Calculated properties

r2SCAN meta-GGA predicts that CaRhSn2 in Cmcm has a superconducting temperature at other mu star (0.10) of 0.00 K and a superconducting temperature at other mu star (0.16) of 0.00 K.

PBEsol + spin-orbit coupling gives TaV4W in F-43m a superconducting temperature at other mu star (0.10) of 0.00 K and a superconducting temperature at other mu star (0.16) of 0.00 K.

r2SCAN meta-GGA gives Y5MgAg4 in P4/mmm a superconducting temperature at other mu star (0.10) of 0.35 K and a superconducting temperature at other mu star (0.16) of 0.00 K.

PBEsol + spin-orbit coupling gives β-tungsten monoboride in Cmcm a superconducting temperature at other mu star (0.10) of 8.0 K and a superconducting temperature at other mu star (0.16) of 4.1 K.

r2SCAN meta-GGA gives Heusler Ni2TiIn a superconducting temperature at other mu star (0.10) of 3.3 K and a superconducting temperature at other mu star (0.16) of 1.6 K.

r2SCAN meta-GGA predicts that ThRhSi3 in I4mm has a superconducting temperature at other mu star (0.10) of 1.3 K and a superconducting temperature at other mu star (0.16) of 0.26 K.

r2SCAN meta-GGA gives MgIn7 in Fm-3m a superconducting temperature at other mu star (0.10) of 3.8 K and a superconducting temperature at other mu star (0.16) of 2.3 K.

r2SCAN meta-GGA predicts that CsCl-type YCu has a superconducting temperature at other mu star (0.10) of 0.62 K and a superconducting temperature at other mu star (0.16) of 0.11 K.